Calculations on trigonal Ge2Sn4Se5Te (space group P3m1) (under biaxial strain of -1.5% in the (11-20) plane, other dimensions fixed) with SevenNet-l3i5 (machine-learned potential) yield a wavenumber of the lowest-lying optical phonon at the Brillouin zone centre (negative if imaginary) of 26.35 1/cm. Calculations on tetragonal CoNi5 (space group P4/mmm) (uniaxial strain ε = -0.8% along [110]) with r2SCAN yield a wavenumber of the lowest-lying optical phonon at the Brillouin zone centre (negative if imaginary) of 111.6 1/cm. Calculations on tetragonal MgZr2Al (space group I4/mmm) with PET-MAD-S 1.6 (machine-learned potential) yield a wavenumber of the lowest-lying optical phonon at the Brillouin zone centre (negative if imaginary) of 120.8 1/cm. With PET-MAD-S 1.6 (machine-learned potential), we obtain for monoclinic TiNb5 (space group C2/m) a wavenumber of the lowest-lying optical phonon at the Brillouin zone centre (negative if imaginary) of 110.7 1/cm. With r2SCAN+rVV10, we obtain for monoclinic BaGe2Br6 (space group C2/m) (lattice parameters set to PbGe2Br6 values) a wavenumber of the lowest-lying optical phonon at the Brillouin zone centre (negative if imaginary) of -43.12 1/cm. Calculations on orthorhombic BiNbO4 (space group Cmc2_1) (biaxially strained by +1% in the (001) plane) with r2SCAN yield a wavenumber of the lowest-lying optical phonon at the Brillouin zone centre (negative if imaginary) of -183.1 1/cm, a mean electronic dielectric constant ε_∞ of 5.928 and a directionally averaged long-wavelength refractive index of 2.435. Calculations on MoMn2Al (space group Fm-3m) (-1.5% biaxial strain in the (001) plane) with r2SCAN (remark: doubtful) yield a wavenumber of the lowest-lying optical phonon at the Brillouin zone centre (negative if imaginary) of 171.4 1/cm. Calculations on cubic Gd3ScO (space group Pm-3m) with HSE06 (remark: not the ground state) yield a wavenumber of the lowest-lying optical phonon at the Brillouin zone centre (negative if imaginary) of 94.07 1/cm. Calculations on HfTaNi4Si4 (space group Cmmm) (at 10 GPa) with PBEsol yield a wavenumber of the lowest-lying optical phonon at the Brillouin zone centre (negative if imaginary) of 100.0 1/cm. With PBEsol, we obtain for rhombohedral KScSe2 (space group R-3m) a wavenumber of the lowest-lying optical phonon at the Brillouin zone centre (negative if imaginary) of 107.1 1/cm, an average lattice thermal conductivity at room temperature of 4.919 W m-1 K-1, a basal-plane (⊥ c) lattice thermal conductivity at room temperature of 5.661 W m-1 K-1, a c-axis κ_lat at room temperature of 3.433 W m-1 K-1 and a mean phonon thermal conductivity κ_ph at room temperature, excluding phonon-isotope scattering of 5.047 W m-1 K-1. With r2SCAN, we obtain for MoSi2-type Ti2Pd (space group I4/mmm) a wavenumber of the lowest-lying optical phonon at the Brillouin zone centre (negative if imaginary) of 152.0 1/cm, a ρ_ph(300 K) in the ab plane of 13.82 uOhm cm, a phonon resistivity ρ_ph parallel to c at room temperature of 20.00 uOhm cm, an e-ph coupling constant of 0.296 and an electronic mean free path at room temperature of 7.827 nm. With PBEsol, we obtain for rhombohedral InAl4As4Bi (space group R3m) a wavenumber of the lowest-lying optical phonon at the Brillouin zone centre (negative if imaginary) of 30.66 1/cm, an average lattice thermal conductivity at room temperature of 13.45 W m-1 K-1, a basal-plane (⊥ c) lattice thermal conductivity at room temperature of 17.03 W m-1 K-1 and a mean phonon thermal conductivity κ_ph at room temperature, excluding phonon-isotope scattering of 13.46 W m-1 K-1.